CaCu5-type Ni5Y; PBEsol; cell volume (Z = 1) 78.13 Å³
GaLuCl6 (space group C2); rev-vdW-DF2; cell volume 409.7 Å³; number of atoms in the cell 16; volume per atom 25.60 Å³
GaSr2O3H (space group I4mm); LDA; cell volume (Z = 2) 184.2 Å³
SnGeSi3 (space group R3m); PBEsol; cell volume (hexagonal axes, 30 atoms) 696.0 Å³; volume per atom 23.20 Å³